Calculations on KPu2Cl7 (space group Cmmm, no. 65) with r2SCAN+rVV10 yield a magnetization M of 0.0 μ_B/atom. Calculations on ordered Mg0.25Zn0.75Se (space group I-42m, no. 121) with r2SCANh yield a magnetization M of 0.0 μ_B/atom. Calculations on SrOsO4 (space group Pbcm, no. 57) with r2SCAN yield a magnetization M of 0.0 μ_B/atom. Calculations on orthorhombic ZnSb (space group Pbca) with HSE06 yield a magnetization M of 0.0 μ_B/atom. With r2SCAN, we obtain for γ′-Ni3Al (space group Pm-3m, no. 221) a magnetization M of 0.2 μ_B/atom. Experiment gives it a saturation moment per atom of 0.0575 μB (L12). With r2SCAN+rVV10, we obtain for Tl3Hg2USe6 (space group C2/m) a magnetization M of 0.0 μ_B/atom. Calculations on Hg3MoO4 (space group P2/c) with r2SCAN+rVV10 yield a magnetization M of 0.0 μ_B/atom. With LDA, we obtain for MoRhNi (space group P63/mmc, no. 194) (keeping the TaRhNi lattice) a magnetization M of 0.0 μ_B/atom. With r2SCAN, we obtain for La2ZnPdO6 (space group P21/c, no. 14) a magnetization M of 0.0 μ_B/atom. Calculations on K2NiF4-type K2CoF4 (space group I4/mmm, no. 139) with r2SCAN yield a magnetization M of 0.4 μ_B/atom. Calculations on MgCoP2O7 (space group P-1) with r2SCAN+U yield a magnetization M of 0.0 μ_B/atom. Calculations on Cs5Au6 (space group Cmmm, no. 65) with r2SCAN yield a magnetization M of 0.0 μ_B/atom. Calculations on Sc2Fe3Sn (space group P63/mmc, no. 194) with r2SCAN yield a magnetization M of 0.0 μ_B/atom. With r2SCAN+rVV10, we obtain for KUSe3 (space group Pnma, no. 62) a magnetization M of 0.0 μ_B/atom. Calculations on VSn3S5Se3 (space group Cm, no. 8) with PBEsol yield a magnetization M of 0.1 μ_B/atom. Calculations on Nb3W3Mo3MnFe2 (space group Imm2) with PBEsol yield a magnetization M of 0.2 μ_B/atom. With r2SCAN+rVV10, we obtain for AlZr2Se6 (space group P-1, no. 2) a magnetization M of 0.0 μ_B/atom. Calculations on Ni3Mg (space group I4/mmm, no. 139) (keeping the Pd3Mg lattice) with LDA yield a magnetization M of 0.3 μ_B/atom. Calculations on HfTi2Ag (space group P4/mmm, no. 123) with r2SCAN yield a magnetization M of 0.0 μ_B/atom. With r2SCAN, we obtain for Sc3AsTe2 (space group C2/m, no. 12) a magnetization M of 0.0 μ_B/atom. Calculations on B19 AuCd with r2SCAN yield a magnetization M of 0.0 μ_B/atom. Calculations on SrCa2F6 (space group I4/mmm, no. 139) with r2SCAN yield a magnetization M of 0.0 μ_B/atom. With r2SCAN, we obtain for NaPa2WO8 (space group Cmmm, no. 65) a magnetization M of 0.1 μ_B/atom. With r2SCAN, we obtain for Cu6MgO8 (space group Fm-3m, no. 225) a magnetization M of 0.1 μ_B/atom.